DFT results

When monoclinic BiCsSb (C2/m, No. 12) is calculated with r2SCAN+rVV10, the unit-cell volume (Z = 4) is 539.8 Å³ and the volume per atom is 44.98 Å³.
When rhombohedral FeF3 (R-3c) is calculated with r2SCAN+U+rVV10, the unit cell volume (hexagonal axes, Z = 6) is 290.2 Å³.
When monoclinic PtSrH4 (C2/c, No. 15) is calculated with r2SCAN+rVV10, the conventional cell volume is 287.0 Å³ and the number of atoms in the cell is 24.
When tetragonal Au2MnLa (P4/mmm, No. 123) is calculated with PET-OMat-S (machine-learned potential), the unit-cell volume (Z = 1) is 85.71 Å³.
When tetragonal PdBiO2Cl (P4mm, No. 99) is calculated with r2SCAN+rVV10, the cell volume V is 95.10 Å³, the number of atoms in the cell is 5 and the volume per atom is 19.02 Å³.
We ran GGA-PBEsol on rocksalt indium(III) antimonide and found that its volume of the unit cell is 220.2 Å³, its number of atoms in the cell is 8 and its volume per atom is 27.53 Å³.
We ran GGA-PBEsol on orthorhombic AgMo (Pmma, No. 51) and found that its conventional cell volume (4 atoms) is 63.18 Å³ and its volume per atom is 15.79 Å³.
We ran HSEsol+SOC on orthorhombic AlCuSeTe (I2_12_12_1, No. 24) and found that its volume of the unit cell is 383.7 Å³, its number of formula units Z is 4 and its volume per atom is 23.98 Å³.
When BaTiO3 (Amm2) is calculated with GGA-PBE, the conventional cell volume (10 atoms) is 135.5 Å³.
When tetragonal Au2Y3 (P4/mbm, No. 127) is calculated with DFT-LDA, the conventional cell volume (10 atoms) is 234.6 Å³.
When rhombohedral Zn5HgS4Te2 (R3, No. 146) is calculated with Stillinger-Weber (force field), the unit cell volume (hexagonal axes) is 853.4 Å³ and the number of atoms in the cell is 36.
When orthorhombic VHfO4 (Pmc2_1, No. 26) is calculated with GGA-PBEsol, the cell volume is 208.2 Å³, the number of formula units Z is 2 and the volume per atom is 17.35 Å³.
When YNbO4 (P-4m2) is calculated with GGA-PBE, the volume of the unit cell (6 atoms) is 70.41 Å³.
When rhombohedral Al2YLuO6 (R32, No. 155) is calculated with r²SCAN, the unit-cell volume (hexagonal axes) is 299.6 Å³ and the number of formula units Z is 3.
When orthorhombic Bi2Ba5O2 (Ima2, No. 46) is calculated with r²SCAN, the unit-cell volume is 1299 Å³ and the number of formula units Z is 4.
We ran GGA-PBEsol on MnP-type palladium monogermanide (Pnma, No. 62) and found that its volume of the conventional unit cell (Z = 4) is 126.5 Å³.